Simulation summary

Compound, Symmetry, Theory, Computed energy gap [eV]
rhombohedral ordered Mg₀.₂Zn₀.₈S, R3m, HSE06, 3.45
HfTa5Ag2, P-4m2, HSE06, 0.00
tetragonal ordered Ta₀.₂Nb₀.₈Mo, P4/mmm, HSE06, 0.00
tetragonal TlIn₃Se₄, I422, G0W0 with spin-orbit coupling, 1.07